DFT results

[r²SCAN] Bi2La2Mg2O in I4/mmm: cell volume = 343.3 Å³, number of atoms in the cell = 14, volume per atom = 24.52 Å³
[r²SCAN+U+rVV10] Mn4CsCl9 in I4_1/a: cell volume (56 atoms) = 1383 Å³, volume per atom = 24.69 Å³
[LDA] AuGeTe in Pmn2_1: cell volume V (6 atoms) = 144.5 Å³
[PET-OMAD-S (machine-learned potential)] YAu2 in I4/mmm: unit cell volume (6 atoms) = 120.8 Å³
[r²SCAN] Mn9FeCo8Al18 in C2/m: cell volume V = 892.1 Å³, number of formula units Z = 2
[r²SCAN+rVV10] Mo2LiO4 in P-1: unit-cell volume = 147.7 Å³, number of formula units Z = 2
[r²SCAN+rVV10] cubic RuTe2: conventional cell volume = 264.2 Å³, number of atoms in the cell = 12
[MACE-MPA-0 (machine-learned potential)] Zn5S2SeTe2 in R3m: cell volume (hexagonal axes) = 741.2 Å³, number of formula units Z = 3
[MACE-MPA-0 (machine-learned potential)] WSeO6 in Pmma (remark: doubtful: it relaxed to a cell whose proportions differ from the given one's by over 8%): unit cell volume = 225.0 Å³, number of atoms in the cell = 16, volume per atom = 14.06 Å³
[r²SCAN] Ir5Mn3 in Cmmm: volume of the unit cell = 220.5 Å³, number of atoms in the cell = 16
[r²SCAN] Mo3TaNb12 in Amm2: volume of the unit cell = 558.5 Å³, number of atoms in the cell = 32
[HSE] Cr4MnCaSe8 in F-43m: unit cell volume (56 atoms) = 1292 Å³
[vdW-DF3-opt2] CuS2Cl in C2221: cell volume V (Z = 4) = 352.1 Å³
[r²SCAN+D4] ZnB28N28 in P321: unit cell volume = 619.0 Å³, number of atoms in the cell = 57
[r²SCAN] AuTaO2F2 in Cmmm: unit cell volume (Z = 2) = 189.6 Å³, volume per atom = 15.80 Å³
[r²SCAN] GaBAs2 in P-4m2: unit cell volume = 71.88 Å³, number of atoms in the cell = 4
[SevenNet-l3i5 (machine-learned potential)] TlOsO3 in R-3: volume of the conventional unit cell (hexagonal axes, 30 atoms) = 545.7 Å³
[PET-OMat-S (machine-learned potential)] Hf4CN2 in F222: volume of the unit cell (Z = 4) = 379.8 Å³
[GGA-PBE] Nb2W in P-3m1: cell volume V (3 atoms) = 51.91 Å³, volume per atom = 17.30 Å³
[r²SCAN] Sn4AuRb5 in Cc: unit cell volume = 1882 Å³, number of atoms in the cell = 40
[GGA-PBE] skutterudite Os4EuSb12: cell volume V (34 atoms) = 839.1 Å³
[BEEF-vdW] VNi5 in P-62m: cell volume V (6 atoms) = 67.39 Å³
[PET-MAD-S 1.6 (machine-learned potential)] SnSi3 in Fmm2: unit cell volume (16 atoms) = 396.5 Å³
[vdW-DF] Zn2NiFe in P4/mmm: unit-cell volume = 51.82 Å³, number of atoms in the cell = 4, volume per atom = 12.95 Å³
[MACE-MPA-0 (machine-learned potential)] AgTi in Pm-3m: volume of the conventional unit cell (Z = 1) = 35.55 Å³
[optB88-vdW] Ni2CuIn in I4/mmm: conventional cell volume = 108.5 Å³, number of formula units Z = 2
[r²SCAN] Pd3Nb2S8 in Pbam: volume of the conventional unit cell = 540.5 Å³, number of formula units Z = 2, volume per atom = 20.79 Å³
[LDA] AlIn3N4 in Cm: volume of the conventional unit cell = 220.7 Å³, number of atoms in the cell = 16
[PET-OMAD-S (machine-learned potential)] HgBeGe2As4 in Ama2: cell volume V = 709.3 Å³, number of atoms in the cell = 32
[SevenNet-l3i5 (machine-learned potential)] TiTl2FCl4 in P4/mmm: unit-cell volume = 230.0 Å³, number of atoms in the cell = 8
[r²SCAN] PtCu2 in C2/m: cell volume = 154.3 Å³, number of atoms in the cell = 12
[r²SCAN+rVV10] GaNaSe2 in I4/mcm: unit-cell volume (Z = 4) = 361.6 Å³